{"formula": "AsCl6CsNa", "sg": "#149", "xc": "r²SCAN+rVV10", "normalized first moment of the occupied Cl 3p projected density of states about the VBM [eV]": -2.13}
{"formula": "non-crystalline HfAlSiON (13.9 at.% Hf, 12.5 at.% Al, 10.3 at.% Si, 55.7 at.% O and 7.6 at.% N)", "xc": "r²SCAN with HSE06's shift", "remark": "a learned potential made the glass", "theoretical Tauc gap [eV]": 4.907, "index of refraction at 633 nm": 1.883}
{"formula": "Ag2As", "sg": "#129", "xc": "r²SCAN+rVV10", "theoretical E_gap [eV]": 0.0}
{"formula": "PbSSe2Sn3Te", "sg": "#25", "xc": "r²SCAN", "mean separation ⟨d⟩ between tin and its 6 closest neighbors [Å]": 3.067}
{"formula": "Y3AuS6", "sg": "P-1", "case": "at 300 K", "xc": "r²SCAN", "lattice thermal conductivity along the a axis within a single 100 nm grain [W/(m·K)]": 2.3, "κL ∥ b (within one 100 nm grain) [W/(m·K)]": 2.8, "c-axis lattice thermal conductivity of a single 100 nm grain [W/(m·K)]": 2.0}
{"formula": "Ga4Ni3PdY2", "sg": "#115", "xc": "r²SCAN", "spectral width of the indefinite-permittivity range [eV]": 0.00, "mean ε2 over 800–2500 nm (interband only, no Drude term)": 44}
{"formula": "GaN(0001)–AuAl2 interface", "xc": "r²SCAN", "interfacial energy σ [J m-2]": 0.59}
{"formula": "GeReTa", "sg": "#189", "case": "fixed TaCrGe cell", "xc": "LDA", "DOS within ~0.2 eV of EF [states/eV per atom]": 0.732}
{"formula": "Sb3Pb on amorphous SiO2", "xc": "r²SCAN", "remark": "a learned potential made the glass", "effective work function (EWF) [eV]": 3.995, "workfunction of the detached gate metal [eV]": 4.008, "work of adhesion Wad for rigid separation [J m-2]": 0.064}
{"formula": "BeO4Rb2Si", "sg": "#186", "case": "(10-10) surface plane", "xc": "r²SCAN", "surface formation energy [J m-2]": 0.3}
{"formula": "C16H18N2", "sg": "#2", "xc": "r²SCAN+rVV10", "conduction-band effective mass [m0]": 3.20}
{"formula": "Cu4MgMnZn2", "sg": "#123", "xc": "r²SCAN", "magnetic moment [Bohr magnetons per atom]": 0.0}
{"formula": "Co2Ge3La2Si3", "sg": "#25", "case": "(1,1) superlattice", "xc": "TASK", "theoretical E_gap [eV]": 0.0}
{"formula": "ordered SnSe0.5S1.5", "sg": "#6", "xc": "HSE06 + spin-orbit coupling", "Seebeck coefficient α at 900 K without doping [μV K⁻¹]": -456}
{"formula": "SrAg2RuCl8", "sg": "P-1", "xc": "r²SCAN+rVV10", "effective mass of electrons in the [10−1] direction [m0]": 2.6, "effective mass of electrons (26° from the normal to the a–c plane) [m0]": 8.8}
{"formula": "BaHfO9Si3", "sg": "#188", "case": "H_i center", "xc": "r²SCAN, against HSE06's band edges", "donor depth below Ec [eV]": 2.31, "defect acceptor level above the valence band edge [eV]": 4.17, "deepest defect level measured from the nearest band edge [eV]": 2.31, "E_f(H_i⁺) at the VBM referenced to H2(g) [eV]": -2.01}
{"formula": "σ-Ta2Al", "sg": "P42/mnm", "case": "+1% uniaxial strain along [100], other dimensions held", "xc": "PET-MAD-S 1.6 (machine-learned potential)", "strain energy [meV atom⁻¹]": 1.537, "applied uniaxial stress (σ > 0 for tension) [GPa]": 2.913}
{"formula": "non-crystalline SiBaAlON (28.1 at.% Si, 5.6 at.% Ba, 3.8 at.% Al, 52.5 at.% O and 10 at.% N)", "xc": "r²SCAN+rVV10", "remark": "a learned potential made the glass; the cells have voids", "phonon heat capacity Cv(500 K) in the harmonic approximation [J/g·K]": 0.758, "phonon heat capacity Cv(600 K) in the harmonic approximation [J/g·K]": 0.804}
{"formula": "AgMg3Rh", "sg": "#63", "xc": "r²SCAN", "imaginary dielectric function ε2 (interband only) at 3 eV": 12, "imaginary dielectric function ε2 (interband only) at 5 eV": 3.3}
{"formula": "O16Sr2Te7", "sg": "#1", "xc": "HSE06", "theoretical E_gap [eV]": 3.6}
{"formula": "Ag2SnSeS2", "sg": "Cmc21", "case": "electrons", "xc": "r²SCAN + spin-orbit coupling", "remark": "The undoped crystal's own electrons and holes change the coefficient by 10 μV/K or more up to 10¹⁸ per cm³ at 600 K and up to 10¹⁹ at 900 K, and the second set's often at heavier doping and lower temperature too. Those values hang on the gap, and on giving electrons and holes the same relaxation time. r2SCAN usually makes a gap too narrow. HSE06 gives these bands a gap of 1.04 eV", "thermopower at 900 K for a doping level of 1e+18 cm⁻³ [μV K⁻¹]": -196, "thermopower at 900 K for a doping level of 1e+19 cm⁻³ [μV K⁻¹]": -179, "thermopower at 900 K for a doping level of 1e+20 cm⁻³ [μV K⁻¹]": -76}
{"formula": "Si2Sn", "sg": "#74", "xc": "r²SCAN", "cell parameter a [Å]": 4.056, "b lattice parameter [Å]": 12.35, "cell parameter along the c axis [Å]": 5.822, "D_calc [g/cc]": 3.985, "mean nearest-neighbour distance [Å]": 2.437, "minimum distance from Sn to its nearest neighbors [Å]": 2.597}
{"formula": "AlGa3Mg2O8", "sg": "#166", "case": "+3% shear, axes [11-20] and [1-100]", "xc": "r²SCAN+D4", "⟨ε∞⟩": 3.302, "long-wavelength index of refraction (isotropic average)": 1.817}
{"formula": "AlCrFeTi", "sg": "#216", "xc": "r²SCAN", "elastic modulus c11 [GPa]": 262, "elastic modulus c12 [GPa]": 83.5, "elastic modulus c44 [GPa]": 126}
{"formula": "C13H10Cl2O3S", "sg": "#2", "xc": "HSE06", "theoretical E_gap [eV]": 4.7}
{"formula": "Au2PtY", "sg": "#123", "xc": "PET-OMAD-S (machine-learned potential)", "lowest ω_opt(Γ) (< 0 if imaginary) [1/cm]": 86.77}
{"formula": "NaBTiO4", "sg": "I-4", "xc": "TPSS", "remark": "doubtful: it includes the strain energy of another functional's geometry", "E_form [eV/atom]": -2.6}
{"formula": "Co5Fe3", "sg": "#69", "xc": "r²SCAN", "real part of the dielectric function at 633 nm": -1.6, "Im(ε) at 633 nm": 17}
{"formula": "FePd2V", "sg": "#123", "xc": "r²SCAN", "remark": "metallic, and in good metals electrons carry most of the heat", "Pugh's ratio B/G": 1.93, "longitudinal wave velocity [km/s]": 5.55, "transverse sound velocity [km/s]": 3.07, "Debye sound velocity vD [km/s]": 3.42, "Debye temp. [K]": 423, "κL,min [W/(m·K)]": 1.1}
{"formula": "As2S3", "sg": "#12", "case": "free holes", "xc": "r²SCAN + spin-orbit coupling", "remark": "The undoped crystal's own electrons and holes change the coefficient by 10 μV/K or more up to 10¹⁹ per cm³ at 900 K, and the second set's often at heavier doping and lower temperature too. Those values hang on the gap, and on giving electrons and holes the same relaxation time. r2SCAN usually makes a gap too narrow", "thermopower at 900 K for a doping level of 1e+18 cm⁻³ [μV K⁻¹]": 96, "thermopower at 900 K for a doping level of 1e+19 cm⁻³ [μV K⁻¹]": 525, "thermopower at 900 K for a doping level of 1e+20 cm⁻³ [μV K⁻¹]": 348, "thermopower at 900 K for a doping level of 1e+21 cm⁻³ [μV K⁻¹]": 160}
{"formula": "AgGa2La3", "sg": "#123", "xc": "r²SCAN", "Vzz at the Ga nucleus [×10²¹ V/m²]": -4.58, "quadrupole asymmetry parameter for gallium": 0.00, "Ga quadrupolar coupling constant CQ (absolute value) [MHz]": 18.9, "position of the highest-frequency peak in the gallium NQR spectrum [MHz]": 9.47}
{"formula": "amorphous Sn48Ge20In16Zn16 oxide", "xc": "r²SCAN+rVV10", "remark": "a learned potential made the glass", "high-frequency dielectric constant": 4.11, "static dielectric constant (electronic + ionic)": 13.4}